Ba$_{2}$GeSi [Amm2, No. 38]; r²SCAN; unit-cell volume: 258.7 Å³; number of atoms in the cell: 8
K3Cr2P3S12 [P21/c]; PBE0 (remark: it relaxed far from the starting structure); unit-cell volume (Z = 4): 2282 Å³
Sc4Ir7Si6 [Im-3m]; r²SCAN; unit cell volume (Z = 2): 516.5 Å³
Si$_{2}$S$_{3}$ [R$\bar{3}$m, No. 166]; r2SCAN+rVV10; unit cell volume (hexagonal axes): 260.4 Å³; number of atoms in the cell: 15
BAlAsSb [R3m, No. 160]; GGA-PBE; conventional cell volume (hexagonal axes): 253.2 Å³; number of atoms in the cell: 12
BaAg4La [F-43m]; HSE12; unit-cell volume (24 atoms): 609.1 Å³
rutile ruthenium dioxide; GGA-PBEsol; volume of the conventional unit cell: 61.71 Å³; number of formula units Z: 2
MoAl$_{5}$ [P6$_{3}$22, No. 182]; PET-OMat-S (machine-learned potential); unit cell volume: 184.5 Å³; number of formula units Z: 2